1. Pd16S7 (I-43m), at 300 K: r²SCAN (remark: metallic, and in good metals electrons carry most of the heat; the lattice part leaves out scattering by electrons, so may be too high) κe (Wiedemann–Franz, 300 K) 3.8 W m⁻¹ K⁻¹, phonon thermal conductivity 1.3 W m⁻¹ K⁻¹, lattice thermal conductivity κ_pure of isotopically pure material 1.3 W m⁻¹ K⁻¹, lattice thermal conductivity κL for 100 nm grains 1.1 W m⁻¹ K⁻¹, phononic thermal diffusivity 0.52 mm²/s, isochoric volumetric heat capacity 2.44 MJ/(m³ K), heat-capacity-weighted phonon–phonon linewidth in per cent of frequency 2.5
2. HfZn (Pm-3m): r²SCAN (remark: metallic, and in good metals electrons carry most of the heat) κe (Wiedemann–Franz, 300 K) 36 W m⁻¹ K⁻¹, K/μ 2.28, vl 4.16 km/s, transverse wave speed cT 2.19 km/s, Debye sound velocity vD 2.45 km/s, Debye temperature TD 280 K, minimum phonon thermal conductivity 0.70 W m⁻¹ K⁻¹
3. GaAuLi2 (F-43m): r²SCAN (remark: metallic, and in good metals electrons carry most of the heat) κe (Wiedemann–Franz, 300 K) 84 W m⁻¹ K⁻¹, K/μ 2.16, vl 3.76 km/s, transverse wave speed cT 2.01 km/s, Debye sound velocity vD 2.25 km/s, Debye temperature TD 273 K, minimum phonon thermal conductivity 0.72 W m⁻¹ K⁻¹
4. Rh2Ir7 (P-31m): r²SCAN (remark: metallic, and in good metals electrons carry most of the heat) κe (Wiedemann–Franz, 300 K) 100 W m⁻¹ K⁻¹, K/μ 1.60, vl 5.69 km/s, transverse wave speed cT 3.32 km/s, Debye sound velocity vD 3.68 km/s, Debye temperature TD 454 K, minimum phonon thermal conductivity 1.2 W m⁻¹ K⁻¹